At the r²SCAN level, Ta₂Nb₃In (P4/mmm, tetragonal) shows a V/N of 18.6 A^3/atom.